DFT results

compound	space group	system	functional	remark	result
tetragonal Fe5Ni4	I4/mmm	-	r²SCAN	-	optical dielectric constant (real part, 633 nm) -7.8; imaginary part of the dielectric constant at a wavelength of 633 nm 22
Ru2B3(10-11) (P6_3/mmc)/silicon diselenide (010) (Ibam) stack	-	-	r²SCAN+rVV10 with HSE06 band edges	this method failed a lab check: a barrier's change between two metals on one substrate	electron injection barrier 0.88 eV; hole injection barrier 1.77 eV
orthorhombic BaP4Te2	Pnma	-	r²SCAN	-	hole Fröhlich polaron binding energy 12 meV; large-polaron binding energy for electrons 11 meV
monoclinic BaUTiO6	P2_1/c	(011) surface plane, terminated by Ba over O, O and TiO, from the bulk band edges	HSE	-	surface electron affinity 2.5 eV